Calculated properties

crystal	symmetry	theory	total magnetic moment per atom [μB per atom]
Sr$_{3}$Be$_{2}$O$_{5}$	P2$_{1}$/c, monoclinic	r²SCAN	0.00
LiPt$_{2}$O$_{4}$	C2/c, monoclinic	r²SCAN	0.14
Tl2SnI4	Pbam	r2SCAN+rVV10	0.00
LiBiSb	F$\bar{4}$3m, cubic	LDA	0.00
Cs$_{3}$Co$_{4}$O$_{8}$	P2, monoclinic	r2SCAN+U	0.07
Pu (plutonium)	I4/mmm, tetragonal	PBE	0.00
TaMnBe	Imma	r²SCAN	0.00
ThIrGe	P$\bar{6}$2m, hexagonal	r²SCAN	0.00
Na$_{4}$Cu$_{6}$O$_{5}$	P$\bar{6}$2c, hexagonal	r²SCAN	0.00
SrCa(CO$_{3}$)$_{2}$	P2$_{1}$/m, monoclinic	r²SCAN	0.00
Gd$_{2}$CrO$_{4}$	Cmce, orthorhombic	r2SCAN+U	0.00
GdPt$_{3}$B$_{2}$	P6/mmm, hexagonal	r²SCAN	1.25
Lu₂CoMoO₆	P2₁/m, No. 11	r2SCAN+U	0.00
RbIn$_{4}$	I4/mmm, tetragonal	r²SCAN	0.00
Ba$_{3}$InCl$_{3}$F$_{6}$	P6$_{3}$/m, hexagonal	r²SCAN	0.00
Li$_{3}$Sc(BO$_{3}$)$_{2}$	P$\bar{3}$, trigonal	r²SCAN	0.00
HfPdGe	Pnma, orthorhombic	r²SCAN	0.00
CsCdScSe3	Cmcm	r²SCAN	0.00
Cd$_{2}$SiO$_{4}$ (cadmium orthosilicate)	I$\bar{4}$2m, tetragonal	HSE06	0.00
Tl2LuYO4	P3m1	r2SCAN+rVV10	0.00
CaRuP	P4/nmm, tetragonal	r²SCAN	0.00
K$_{2}$LaIO$_{6}$	P$\bar{3}$1c, trigonal	r²SCAN	0.00
HfSbTe	P4/nmm, tetragonal	r²SCAN	0.00
ordered NbI$_{2.5}$Br$_{1.5}$	P1, triclinic	r2SCAN+rVV10	0.00
PtI2	I41/a	HSE06+D3	0.00
MgSiH$_{6}$	R$\bar{3}$, rhombohedral	r²SCAN	0.00
Ba2Mg2WSb2O12	P312	r²SCAN	0.00
Cr$_{3}$Re$_{2}$C$_{3}$	P$\bar{6}$m2, hexagonal	r²SCAN	0.00
YOBr (yttrium oxide bromide)	P4/nmm, tetragonal	PBE	0.00
Cs$_{2}$NiCoO$_{4}$	I$\bar{4}$, tetragonal	r2SCAN+U	0.12
Cs$_{6}$Co$_{4}$O$_{11}$	C2/m, monoclinic	r2SCAN+U	0.00
Na6VO5Br	F-43m	r²SCAN	0.00